HfFe4Ag (space group F-43m) by DFT-r2SCAN -> unit cell volume 338.2 Å³, number of formula units Z 4, volume per atom 14.09 Å³
Ca4Cu8SnGeAs6 (space group I-42m) by PET-OMAD-S (machine-learned potential) -> unit cell volume (40 atoms) 701.3 Å³
Pd₂HgLiF₈ (space group No. 12) by DFT-r2SCAN -> unit cell volume 320.6 Å³, number of formula units Z 2
RuLaCa₂O₆ (space group No. 148) by DFT-PBEsol (remark: not the ground state) -> unit cell volume (hexagonal axes, Z = 3) 413.8 Å³
HfNa₂SO₆ (space group No. 148) by MACE-MPA-0 (machine-learned potential) -> unit cell volume (hexagonal axes, 30 atoms) 314.0 Å³
Ca2SrZr2O7 (space group I4/mmm) by MACE-MPA-0 (machine-learned potential) -> unit cell volume 356.2 Å³, number of formula units Z 2
AgW₄ (space group No. 139) by EAM (force field) -> unit cell volume 163.9 Å³, number of formula units Z 2
Co₇Ba₈O₂₁ (space group No. 9) by r2SCAN+U -> unit cell volume (144 atoms) 2043 Å³
RhCa (space group No. 63) by DFT-r2SCAN -> unit cell volume 328.5 Å³, number of atoms in the cell 16, volume per atom 20.53 Å³
K₃TlTe₂O₆ (space group No. 147) by DFT-HSE06 -> unit cell volume (12 atoms) 254.2 Å³
Al₄GaSe₄S₄ (space group No. 216) by r2SCAN+rVV10 -> unit cell volume 1013 Å³, number of formula units Z 4
IrTaP₃O₁₂ (space group No. 1) by DFT-r2SCAN -> unit cell volume 455.9 Å³, number of atoms in the cell 34, volume per atom 13.41 Å³
W₂SSe₃ (space group No. 156) by rev-vdW-DF2 -> unit cell volume 238.9 Å³, number of formula units Z 2
K₂SCl₆ (space group No. 12) by DFT-HSE06 -> unit cell volume 480.7 Å³, number of formula units Z 2
InGa4P4Sb (space group R3m) by DFT (LDA) -> unit cell volume (hexagonal axes) 668.7 Å³, number of atoms in the cell 30, volume per atom 22.29 Å³
CaHfN2 (space group R-3m) by DFT-r2SCAN -> unit cell volume (hexagonal axes) 155.9 Å³, number of atoms in the cell 12, volume per atom 12.99 Å³
Pt₇Ti (space group No. 187) by EAM (force field) -> unit cell volume 123.3 Å³, number of atoms in the cell 8
Ru₃Cr (space group No. 194) by SevenNet-l3i5 (machine-learned potential) -> unit cell volume (8 atoms) 108.0 Å³
GaIn₃Te₄ (space group No. 65) by DFT-PBEsol -> unit cell volume 449.1 Å³, number of atoms in the cell 16, volume per atom 28.07 Å³
MnSb₄O₁₂ (space group No. 3) by r2SCAN+U -> unit cell volume (Z = 1) 209.1 Å³
V2CGe (space group P63/mmc) by DFT-PBEsol -> unit cell volume (Z = 2) 92.24 Å³
LuScO₃ (space group No. 164) by SevenNet-0 (machine-learned potential) -> unit cell volume 119.9 Å³, number of atoms in the cell 10, volume per atom 11.99 Å³
K4LiCuAsSb (space group Cm) by DFT-r2SCAN -> unit cell volume (16 atoms) 500.4 Å³
Zn₂MoO₇Se (space group No. 4) by DFT-PBEsol -> unit cell volume (Z = 2) 305.6 Å³
Cd₆TeSe₅ (space group No. 8) by bond-order (force field) -> unit cell volume (24 atoms) 684.6 Å³, volume per atom 28.53 Å³
W2O3Br4 (space group C2/m) by DFT-r2SCAN -> unit cell volume (18 atoms) 432.4 Å³
CoCeGe₃ (space group No. 42) by DFT (LDA) -> unit cell volume (20 atoms) 342.9 Å³
Sn₆InBiTe₈ (space group No. 160) by DFT-r2SCAN -> unit cell volume (hexagonal axes) 1591 Å³, number of formula units Z 3
TiSiO₄ (space group No. 65) by MACE-MPA-0 (machine-learned potential) -> unit cell volume (Z = 2) 111.1 Å³
CuTi₂ (space group No. 139) by DFT-r2SCAN -> unit cell volume (Z = 2) 91.20 Å³, volume per atom 15.20 Å³
Y₃C (space group No. 71) by DFT-r2SCAN -> unit cell volume (Z = 2) 207.0 Å³
Zn₂Pt₂IrNiTa₂ (space group No. 21) by SevenNet-l3i5 (machine-learned potential) -> unit cell volume 240.1 Å³, number of atoms in the cell 16